CaHg2CdF8 (space group I-4m2) by DFT-r2SCAN -> average volume per atom 14 Å^3/atom
AsIn6P3Sb2 (space group #156), -1% strain applied along the [1-100] axis by DFT-r2SCAN -> wavenumber of the lowest-lying optical phonon at the Brillouin zone centre (negative if imaginary) 26.07 cm-1
AcIO5 (space group #15) by DFT-r2SCAN -> heat of formation -1.6 eV atom⁻¹
AlCu2InS2Se2 (space group #1) by DFT-r2SCAN -> net magnetization 0.0 μ_B/atom
LiPaSnSe4 (space group Imma) by r²SCAN+rVV10 -> average Bader charge of Li 0.90 e, average Bader charge of Pa 2.15 e, average Bader charge of Sn 0.99 e, average Bader charge of Se -1.01 e
AsCl4Rb (space group #5) by DFT-r2SCAN -> static dielectric constant κ 9
GeS7Sb2 (space group #1) by r²SCAN+rVV10 -> calculated E_g (direct) 0.54 eV
zinc-blende GaAs (space group F-43m), +6.75% shear strain between [001] and [110] by GFN1-xTB (tight binding) -> wavenumber of the lowest-lying optical phonon at the Brillouin zone centre (negative if imaginary) 199.5 cm-1
Br6Cu2Te (space group #148), atomically thin sheet, 2-layer-thick film by r²SCAN+rVV10 -> CBM depth below vacuum 4.4 eV
Ga2Ge3In (space group #164) by DFT-r2SCAN -> average volume per atom 23 Å^3/atom
I4Li2Mg (space group #12) by DFT-HSE06 -> average volume per atom 34 Å^3/atom
Ac3S8ScTl4 (space group #166) by r²SCAN+rVV10 -> mean atoms-in-molecules (AIM) basin volume for Tl 31.7 Å3, mean atoms-in-molecules (AIM) basin volume for Sc 11.2 Å3, mean atoms-in-molecules (AIM) basin volume for Ac 24.5 Å3, mean atoms-in-molecules (AIM) basin volume for S 31.3 Å3
Ba2O3Zr (space group #71) by r²SCAN+rVV10 -> shear elastic modulus 45 GPa, Young modulus 116 GPa
Pt15Sn2Ta2Tm (space group #139) by DFT-r2SCAN -> average volume per atom 16 Å^3/atom
As3Ga2In2P (space group #5), Te dopant on an As site (Te(As)) (site 1 of 2), sublattice concentration 1/12 by r²SCAN+SOC (remark: doubtful) -> substitution energy 0.9 eV
amorphous Zn0.8Si0.2O1.2 on 4H-SiC by dielectric-dependent PBE0 (remark: a learned potential made the glass) -> calculated E_g of the dielectric 4.40 eV
Ag2AlGaSe4 (space group #82), T/K = 300 by r²SCAN+rVV10 -> median mean free path of heat carriers 4.4 nm, median phonon group velocity (heat-carrying modes) 1.3 km/s, median lifetime of heat-carrying phonons 3.9 ps
orthorhombic V2B3(010) deposited on tetragonal MgF2(100) by r²SCAN+rVV10 -> shortest nearest-neighbor distance across the interface 2.04 Å, interfacial dipole shift -0.05 eV
amorphous Si4O5N2, interstitial Ni, mean over sites by DFT-HSE06 (remark: this method failed its lab check in oxides; a learned potential made the glass; HSE06 spreads holes too much in silica) -> effective correlation energy U for charge state +1 2.52 eV
Ti2RuZn (space group P4/mmm) by DFT-r2SCAN -> d_NN(Ti–Ru) 2.65 Å, d_NN(Ti–Zn) 2.71 Å
21R-CSi, C interstitial (C(i)) by r²SCAN with HSE06 band edges -> 0–0 transition energy for hole capture starting from charge state 0 1.59 eV, Franck–Condon relaxation energy on hole trapping by the 0 charge state 0.38 eV, average phonon energy for hole capture in charge state 0 117 meV, lower bound on the electron–phonon coupling strength (Huang–Rhys S) for hole capture at defect charge 0 3.3, classical barrier for nonradiative hole capture in charge state 0 0.96 eV, vertical emission energy for radiative hole capture by the 0 state 1.21 eV
Cd6TeSe5 (space group P3m1) by r²SCAN+rVV10 -> bulk elastic modulus 52 GPa
GaNaP (space group #12) by DFT-HSE06 -> calculated E_g 0.7 eV
Cr4PuSe8 (space group #166) by DFT-r2SCAN -> net magnetization 1.2 μ_B/atom